DFT results

At the r2SCAN level, Sc2Pd8Te in #123 shows a resistivity–mean free path product along the worst axis of 28.2 ×10⁻¹⁶ Ω m². At the r2SCAN level, Sc6HfIn5 in Immm shows a resistivity–mean free path product along the worst axis of 38.2 ×10⁻¹⁶ Ω m² and a spin polarization of the current of 3 %.